Computed values

A (0001)-oriented slab of Co9Nb2Ta (≈12-Å-thick layer with the outermost Co substituted by Pt, indices in the ordered crystal's lattice basis) was studied in optB86b-vdW, where its workfunction equals 5.55 eV.
The (331) surface of Ac2InTe [Fm-3m] was studied in r2SCAN meta-GGA, where its workfunction equals 3.24 eV.
A (103)-oriented surface of CaCu2Ge2 [No. 139] was studied in r2SCAN meta-GGA, where its workfunction equals 3.97 eV.
Within r2SCAN+rVV10, the (011) surface of Ba3SnO [Imma] (ending in Ba2Sn over O) is found to have a workfunction of 2.94 eV.
A (0001)-oriented surface of I3La4P2 [No. 164] was studied in r2SCAN+D4, where its workfunction equals 4.40 eV.
A (010)-oriented surface of Ag2InSr2 [No. 15] (thickness t = 9.1 Å) was studied in r2SCAN meta-GGA, where its workfunction equals 2.95 eV.
Within TM, a (001)-oriented surface of orthorhombic perovskite NaO3Os (thickness t = 10.6 Å) is found to have a workfunction of 4.60 eV.
Within r2SCAN+rVV10, a (010)-oriented surface of Bi2Sc3Te [No. 12] (outermost layer Sc2BiTe, subsurface Sc2Bi2) is found to have a workfunction of 3.61 eV.
Within r2SCAN meta-GGA, the (310) surface of Cr3Ir7 [C2/m] is found to have a workfunction of 4.76 eV.
Within r2SCAN meta-GGA, the (112) surface of Hf3ZrNb2Al2 [Pmmm] is found to have a workfunction of 4.32 eV.
Within r2SCAN meta-GGA, the (31-1) surface of Ta2Mo2C3 [C2/m] is found to have a workfunction of 3.89 eV.
Within r2SCAN meta-GGA, the (001) surface of TiNb4 [Fmmm] (ending in Nb over Nb, Nb and Nb) is found to have a workfunction of 4.59 eV.
Within r2SCAN meta-GGA, a (001)-oriented surface of AuRuSc2 [No. 123] (outermost layer Sc, subsurface Ru) is found to have a workfunction of 3.21 eV.
Within r2SCAN meta-GGA, a (10-11)-oriented surface of FeGeMn [No. 164] (outermost layer Mn, subsurface Ge) is found to have a workfunction of 4.12 eV.
A (110)-oriented surface of C15 Fe2Lu (outermost layer LuFe, subsurface Fe) was studied in r2SCAN meta-GGA, where its workfunction equals 3.36 eV.
Within r2SCAN meta-GGA, the (10-10) surface of ZrRhIn [P-62m] is found to have a workfunction of 4.10 eV.
Within r2SCAN meta-GGA, a (0001)-oriented surface of Mg2RhSi [No. 194] is found to have a workfunction of 2.56 eV.
Within r2SCAN meta-GGA, a (10-10)-oriented surface of CoRu3 [No. 187] (outermost layer CoRu, subsurface 2 Ru) is found to have a workfunction of 4.89 eV.
A (100)-oriented surface of B2Co9Si4 [No. 121] (outermost layer 2 Co, subsurface 2 Si) was studied in r2SCAN meta-GGA, where its workfunction equals 4.84 eV.
A (001)-oriented surface of LaPt2Sb2 [No. 11] (outermost layer La, subsurface Sb) was studied in r2SCAN meta-GGA, where its workfunction equals 2.54 eV.
Within r2SCAN meta-GGA, a (10-10)-oriented surface of IrMg6Tl2 [No. 189] is found to have a workfunction of 3.87 eV.
A (211)-oriented surface of IrRh3 [No. 221] was studied in r2SCAN meta-GGA, where its workfunction equals 4.99 eV.
Within r2SCAN meta-GGA, a (100)-oriented surface of half-Heusler BiNiTm (outermost layer TmBi, subsurface Ni) is found to have a workfunction of 3.11 eV.
The (0001) surface of Sc3ZrAl8 [R3m] (ending in 3 Al over Zr) was studied in r2SCAN meta-GGA, where its workfunction equals 4.24 eV.